PBEsol run on Co3NiCu2 (space group #99), under biaxial strain of +1% in the (001) plane finished: (001) out-of-plane strain = -1.286 %
PBEsol run on Pd9NiAg2 (space group #123), under biaxial strain of -1% in the (001) plane finished: (001) out-of-plane strain = 1.427 %